Computed values

Calculations on CdPb4S5 [I4/m, tetragonal] with PET-OMat-S (machine-learned potential) yield a unit cell volume of 518.7 Å³ and a number of atoms in the cell of 20.
With WC, we obtain for MgZr3C [Pm-3m] a unit cell volume (Z = 1) of 94.88 Å³.
With rVV10, we obtain for MoSn2Se6 [C2/m] (remark: not the ground state) a unit cell volume (Z = 2) of 457.2 Å³ and a volume per atom of 25.40 Å³.
Calculations on LaCuOSe [P4/nmm] with LAK yield a unit cell volume of 152.2 Å³ and a number of formula units Z of 2.
Calculations on Fe3Ba3O8 [Amm2, orthorhombic] with r²SCAN+U yield a unit cell volume of 800.8 Å³ and a number of formula units Z of 4.
Calculations on HgZn6Te7 [R3m, rhombohedral] with LDA yield a unit cell volume (hexagonal axes, 42 atoms) of 1203 Å³.
With PBEsol, we obtain for BiIn4P3 [Imma, orthorhombic] a unit cell volume (Z = 4) of 952.4 Å³.
With rMS-RPBEl, we obtain for AgCdZr4 [P4/mmm, tetragonal] a unit cell volume of 131.4 Å³ and a number of atoms in the cell of 6.
Calculations on Cu3Zr3SiGe2 [P-62m, hexagonal] with PET-OMat-S (machine-learned potential) yield a unit cell volume (Z = 1) of 145.9 Å³.
With r²SCAN+rVV10, we obtain for ScMg2LuCs2Se6 [P2_1/c, monoclinic] a unit cell volume of 707.3 Å³ and a number of formula units Z of 2.
Calculations on LaOAt [P4/nmm, tetragonal] with rev-vdW-DF2 yield a unit cell volume of 165.8 Å³, a number of formula units Z of 2 and a volume per atom of 27.63 Å³.
With r2SCAN, we obtain for defect pyrochlore TaCsTeO6 [Imma, orthorhombic] a unit cell volume of 548.6 Å³ and a number of atoms in the cell of 36.